Computed values

LuInSe2 (lutetium indium selenide) in R3m, #160
functional: DFT (r2SCAN)
lowest optical phonon at the zone centre (negative if imaginary): 37.77 cm⁻¹

K4HgAs2 in R-3m
functional: r2SCAN+rVV10
mean Bader basin volume (K): 26.0 Å³
mean Bader basin volume (Hg): 44.1 Å³
mean Bader basin volume (As): 53.3 Å³

wurtzite CdO, calculated at 300 K
functional: DFT (r2SCAN)
frequency below which heat is carried in 100 nm grains (50%): 67 cm-1
frequency below which heat is carried in 100 nm grains (90%): 153 cm-1

Sr3Ga2As4 in C2/c
functional: DFT (r2SCAN)
bulk modulus: 48 GPa

CsEuTaS4 (cesium europium tantalum sulfide) in P21/m, #11
functional: hybrid DFT (HSE06)
theoretical least direct gap: 2.15 eV
theoretical band gap with spin-orbit coupling: 1.96 eV

SrGa2As2 in P2/m, Si on As's site, site 2m at 0.45 0 0.25, in the growth that favours it most
functional: r2SCAN with HSE06 band edges
formation energy with Fermi level at valence band top (charge 0): 0.74 eV
formation energy with Fermi level at valence band top (charge -1): 0.75 eV

Y2MgSnO6 (yttrium magnesium tin oxide) in P21/c, #14, nonmagnetic calculation
functional: r2SCAN+U+rVV10
density: 5.83 g/cm³

Cu2GaBS4 in I-42m, #121
functional: DFT (r2SCAN)
bulk modulus: 103 GPa

Er3Si5/BeTe(110) Schottky junction
functional: DFT (r2SCAN)
interface energy: -0.02 J/m²

RaNiIO6 in P312, #149
functional: DFT (r2SCAN)
bulk modulus: 94 GPa

PaSBr3 in C2/m
functional: r2SCAN+rVV10 shifted to the HSE06 gap
refractive index at long wavelengths: 2.35
electronic permittivity: 5.53
refractive index at 589 nm: 2.59
birefringence at long wavelengths: 0.333
birefringence at 589 nm: 0.484
onset of direct absorption at 1 per μm: 2.73 eV

orthorhombic GeS, H in an interstitial position
functional: r2SCAN+rVV10, against HSE06's band edges
defect's donor level, below the conduction-band bottom: 0.36 eV
defect's acceptor level, above the valence-band top: 0.65 eV
defect's deepest level, from the nearer band edge: 0.36 eV
formation energy of interstitial H⁺ at the valence-band top: 0.83 eV

TaCoIr2 intermetallic in P4/mmm, #123
functional: DFT (r2SCAN)
elastic constant (C11): 401 GPa
elastic constant (C12): 184 GPa
elastic constant (C13): 223 GPa
elastic constant (C33): 471 GPa
elastic constant (C44): 198 GPa
elastic constant (C66): 231 GPa

GaAl2VO6 (gallium aluminum vanadium oxide) in R3, #146, calculated at 300 K
functional: r2SCAN+U
frequency below which heat is carried (50%): 97 cm-1
frequency below which heat is carried (90%): 235 cm-1

La2InSb4 (lanthanum indium antimonide) in P-4m2, #115
functional: r2SCAN+rVV10
resistivity times mean free path along worst axis: 114 ×10⁻¹⁶ Ω m²

P63/mmc Zr2N2S(0001) on I41/amd ThSiO4(100)
functional: r2SCAN+rVV10
work of separation: 1.46 J/m²
shortest distance across: 2.09 Å
interface dipole: 0.138 eV

CuZnP2O7 in P-1, #2
functional: r2SCAN+U
quadrupole coupling size (Zn): 13.8 MHz
highest NQR line (Zn): 3.96 MHz

PtNi5 intermetallic in Cmmm, #65
functional: PET-OMat-S (machine-learned potential)
lowest optical phonon at the zone centre (negative if imaginary): 135.2 cm⁻¹

MgZn2S3 (magnesium zinc sulfide) in Cmc21, #36, calculated at 300 K
functional: DFT (r2SCAN)
median free path (heat carriers): 290 nm
median speed (heat carriers): 2.7 km/s
median lifetime (heat carriers): 97 ps

In0.5Ga0.5As0.9375P0.0625/InAs0.125P0.875 on InP(001)
functional: HSE06 with spin–orbit coupling
electron barrier from the first layer into the second: 0.201 eV
hole barrier from the first layer into the second: 0.336 eV
theoretical first layer's gap: 0.698 eV
theoretical second layer's gap: 1.23 eV

Cs4LaNp3O12 (cesium lanthanum neptunium oxide) in I4/mmm, #139
functional: r2SCAN+U
density: 7.51 g/cm³

Ta3W2Co in Cmmm
functional: BEEF-vdW
magnetic moment: 0.16 μB per atom

ZnInGaTeSe3 in P1, #1
functional: r2SCAN with spin–orbit coupling
undoped Seebeck coefficient with scattering by density of states (900 K): -812 μV/K

double perovskite Cs2AgAsCl6 in Fm-3m
functional: r2SCAN+rVV10
magnetic moment: 0.00 μB per atom

ZrCoRhIn in F-43m
functional: DFT (r2SCAN)
theoretical band gap: 0.00 eV

WRhIr4 intermetallic in Cmmm, #65
functional: DFT (r2SCAN)
states at the Fermi level per eV per atom of its element (W 5d): 0.33
states at the Fermi level per eV per atom of its element (Rh 4d): 0.47
states at the Fermi level per eV per atom of its element (Ir 5d): 0.59

C23H24Cl2CoN5O2P in P1, #1
functional: hybrid DFT (HSE06)
theoretical least direct gap: 3.86 eV

non-crystalline (ZnO)0.75(HfO2)0.25
functional: r2SCAN+rVV10
remark: a learned potential made the glass
harmonic heat capacity (500 K): 0.451 J/(g K)
harmonic heat capacity (600 K): 0.463 J/(g K)

NaYbSiO4 in Pnma, #62
functional: DFT (r2SCAN)
bulk modulus: 108 GPa

InGaAlS3 (indium gallium aluminum sulfide) in Cm, #8
functional: r2SCAN+D3(BJ)
remark: doubtful
electron effective mass: 0.42 electron masses

BaZrTeO6 in P-31c, #163, conduction electrons
functional: HSE06 with spin–orbit coupling
Seebeck coefficient at 300 K (doping 1e+18 per cm³): -486 μV/K
Seebeck coefficient at 300 K (doping 1e+19 per cm³): -292 μV/K
Seebeck coefficient at 300 K (doping 1e+20 per cm³): -130 μV/K
Seebeck coefficient at 300 K (doping 1e+21 per cm³): -34 μV/K

Ca2MgAu4Zn3 in P-4m2
functional: DFT (r2SCAN)
states at the Fermi level per eV per atom of its element (Ca 3d): 0.44
states at the Fermi level per eV per atom of its element (Au 5d): 0.053
states at the Fermi level per eV per atom of its element (Zn 3d): 0.005